Simulation summary

* TiMoCo3Al3 [P-4m2]: WC (remark: doubtful: it includes the strain energy of another functional's geometry) energy of formation -0.29 eV/atom
* Y3Ga4 [Cmcm]: r²SCAN energy of formation -0.69 eV/atom
* Dy5TcB6O18 [P-1, #2]: r²SCAN energy of formation -3.10 eV/atom
* titanium iridium oxide TiIrO4 [Pmmm, #47]: PBEsol energy of formation -1.96 eV/atom